First-principles data

crystal & space group & functional & result \\
\hline
Zr2Co2Au & P4/mbm & r2SCAN & ⟨μ$_{spin}$(Co)⟩ including induced moments 0.77 Bohr magnetons \\
orthorhombic Bi$_{3}$FeO$_{6}$ & Cmc2$_{1}$, #36 & r²SCAN+U & ⟨μ$_{spin}$(Fe)⟩ including induced moments 5 Bohr magnetons \\